Computed values

tetragonal Ru$_{3}$Zn [P4/mmm] was studied in SCAN+rVV10, where its cell volume V equals 53.34 Å³ and its number of formula units Z equals 1.
Within r2SCAN+rVV10, monoclinic GeNb$_{2}$Te$_{4}$ [P2$_{1}$/c] is found to have a cell volume V (14 atoms) of 372.0 Å³ and a volume per atom of 26.57 Å³.
Within DFT (r2SCAN), KTaSiO5 [Cm] is found to have a cell volume V (64 atoms) of 890.9 Å³.
Within r2SCAN+D3(BJ)-ATM+SOC, cubic WC is found to have a cell volume V of 82.70 Å³ and a number of atoms in the cell of 8.
Within MACE-MPA-0 (machine-learned potential), orthorhombic PtSi [Pnma] is found to have a cell volume V (8 atoms) of 121.4 Å³.
Within PET-OMAD-S (machine-learned potential), trigonal WTaN$_{2}$ [P3m1] is found to have a cell volume V of 48.78 Å³ and a number of formula units Z of 1.
orthorhombic ScCoSi$_{2}$ [Pnma] was studied in DFT (PBE), where its cell volume V (16 atoms) equals 225.0 Å³.
hexagonal TiBeC [P6$_{3}$/mmc] was studied in DFT (r2SCAN), where its cell volume V equals 51.78 Å³ and its number of atoms in the cell equals 6.